Crystal & Symmetry & System & Method & Result \\
\hline
CdGaSbSe & No. 160 & T/K = 600 & r2SCAN+rVV10 & 50% thermal conductivity accumulation frequency at 100 nm grain size 49 cm⁻¹; 90% thermal conductivity accumulation frequency at 100 nm grain size 94 cm⁻¹ \\
Sc6TeO12 & No. 148 & - & r2SCAN & modulus of rigidity 85 GPa; elastic modulus (E) 220 GPa \\
ordered MgSn0.5Si0.5N2 & No. 121 & - & HSE06 & computed smallest direct band-gap energy Eg,dir 3.18 eV; computed band gap with SOC 2.67 eV \\
C14H11Br2N & P21 & - & r2SCAN+rVV10 & elastic constant C11 13.3 GPa; elastic constant C12 9.2 GPa; elastic constant C13 7.4 GPa; elastic constant C22 24.7 GPa; elastic constant C23 10.6 GPa; elastic constant C33 20.0 GPa \\